Calculated properties

PET-OMat-S (machine-learned potential) predicts that Ni6LuSe8 [Fm-3m, #225] has a cell volume V (60 atoms) of 1458 Å³. SevenNet-l3i5 (machine-learned potential) gives ZnAu2Sc2Al3 [P-4m2, #115] a cell volume V of 139.5 Å³, a number of formula units Z of 1 and a volume per atom of 17.43 Å³. MACE-MPA-0 (machine-learned potential) predicts that Al5CuTaW [P4/mmm, #123] has a cell volume V (Z = 1) of 118.1 Å³. GGA-PBE predicts that Rb4EuSi2Se6 [C2] has a cell volume V of 867.4 Å³, a number of formula units Z of 2 and a volume per atom of 33.36 Å³. HSE06+D3 predicts that GaHg2AgTe4 [I-42m, #121] has a cell volume V of 500.8 Å³ and a number of formula units Z of 2. r²SCAN predicts that Cs3SbF6 [R3, #146] has a cell volume V (hexagonal axes) of 705.3 Å³ and a number of atoms in the cell of 30. PBEsol+D3(BJ) gives ZnHgSeTe [R3m, #160] a cell volume V (hexagonal axes) of 329.2 Å³ and a number of formula units Z of 3. r²SCAN gives SnLi2Na2O4 [C2/m, #12] a cell volume V of 211.9 Å³, a number of atoms in the cell of 18 and a volume per atom of 11.77 Å³. optPBE-vdW gives Au2MgS4 [I41/a, #88] a cell volume V of 556.2 Å³ and a number of formula units Z of 4. HSE predicts that WGaLuO6 [P312, #149] has a cell volume V (9 atoms) of 106.7 Å³ and a volume per atom of 11.86 Å³. r²SCAN gives TiZr4Hf2 [C2/m, #12] a cell volume V of 311.6 Å³ and a number of formula units Z of 2. HSE predicts that AgCuPO3 [Pc, #7] has a cell volume V (Z = 4) of 390.5 Å³.